Simulation summary

crystal; space group; theory; remark; result
Ba2HfO4; I4/mmm, No. 139; r²SCAN; doubtful: two programs disagree under PBEsol; "unit cell volume 232.4 Å³; number of formula units Z 2; volume per atom 16.60 Å³"
GaInO3; R-3, No. 148; PBE+D3(BJ); -; "cell volume (hexagonal axes) 348.1 Å³; number of formula units Z 6; volume per atom 11.60 Å³"
Au3Cs3Sb2; Cmme, No. 67; r²SCAN; -; "volume of the conventional unit cell (Z = 4) 1291 Å³; volume per atom 40.33 Å³"
Mg3MoN4; Pmn21, No. 31; r2SCANh; -; "volume of the unit cell 203.2 Å³; number of atoms in the cell 16"